compound, symmetry, method, layer thickness between outermost nuclei [Å], layer spacing in the crystal [Å], shortest contact between layers [Å]
Au2 Ca1 F12, C2, r2SCAN+rVV10, 7.12, 9.43, 2.81
Cd1 Cl4 Ga1, P-1, r2SCAN+rVV10, 5.95, 8.99, 3.69
Pt1 Ta2 Te6, C2/m, r2SCAN+rVV10, 4.21, 6.76, 3.79
Mn2 Se3 Te1, Pm, r2SCAN+rVV10, 3.07, 5.76, 3.46
Br1 F1 Zn1, P2₁/c, r2SCAN+rVV10, 5.17, 7.88, 3.75